r²SCAN+rVV10 run on tetragonal PtPdTe (P4/nmm, No. 129) finished: Drude plasma frequency for E ∥ a = 4.46 eV, plasma frequency along the b axis = 4.46 eV, c-axis plasma energy ħω_p = 4.44 eV, plasma frequency maximized over polarization directions = 4.46 eV
r²SCAN+rVV10 run on YRhSi2 (Cmcm) finished: Drude plasma frequency for E ∥ a = 5.49 eV, plasma frequency along the b axis = 2.95 eV, c-axis plasma energy ħω_p = 6.39 eV, plasma frequency maximized over polarization directions = 6.39 eV